Simulation summary

compound  space group  functional  unit cell volume [Å³]  number of atoms in the cell  volume per atom [Å³]
trigonal La2 S2 Se1  P-3m1, no. 164  PBE+D3(BJ)  185.0  5  37.01